Simulation summary

Calculations on MnFe2Si3 in Cmmm with r²SCAN yield a magnetic moment of 4.91 μB per formula unit.